{"compound": "CSe₂ (carbon diselenide)", "space_group": "Cmce, orthorhombic", "method": "LDA", "energy of formation [eV per atom]": 0.9}
{"compound": "ZnPa₂Si₂", "space_group": "P4/mbm, tetragonal", "method": "r²SCAN", "net moment [μB per atom]": 0.0}
{"compound": "TaTe2", "space_group": "R-3m", "method": "r2SCAN+rVV10", "absorption of a small sphere in water (400 to 700 nm) [μm²/μm³]": 16, "absorption of a small sphere in water (700 to 1350 nm) [μm²/μm³]": 7.5}
{"compound": "Cu(110)/1L-PtSe₂", "method": "r2SCAN+rVV10 with HSE06 band edges", "remark": "this method failed a lab check: a barrier's change between two contacts, against spectra", "electron barrier [eV]": 0.88, "hole barrier [eV]": 0.861}